Simulation summary

When trigonal Ga₄Al₂NSb₅ (space group P3m1, #156) is calculated with DFT (PBEsol) (remark: without LO-TO splitting), the top optical phonon is 575 cm⁻¹.
We ran SevenNet-0+D3(BJ) (machine-learned potential) on Rb2NaTlI4 (space group P2/m) (remark: without LO-TO splitting) and found that its top optical phonon is 115 cm⁻¹.
We ran HSE12s on rhombohedral MoGeO₂ (space group R3̄m, #166) (uniaxial strain ∥ [112̄0]: -3%) (remark: without LO-TO splitting) and found that its top optical phonon is 607 cm⁻¹.
We ran r2SCAN meta-GGA on orthorhombic La₂Hf₂O₇ (space group Cmc2₁, #36) (remark: without LO-TO splitting) and found that its top optical phonon is 775 cm⁻¹. As measured, La2Hf2O7 (pyrochlore, Fd-3m) has a highest zone-centre phonon of 755 cm⁻¹ (powder, highest Raman-active mode, F2g, Raman spectroscopy).
We ran r2SCAN+rVV10 on orthorhombic CaSn₄Te₅ (space group Immm, #71) (remark: without LO-TO splitting) and found that its top optical phonon is 176 cm⁻¹.
We ran PET-MAD-S 1.6 (machine-learned potential) on hexagonal Hg₂NI (space group P6₃/mmc, #194) (remark: without LO-TO splitting) and found that its top optical phonon is 648 cm⁻¹.
When WTaMoRu (space group P4mm) is calculated with SevenNet-l3i5 (machine-learned potential) (remark: without LO-TO splitting), the top optical phonon is 190 cm⁻¹.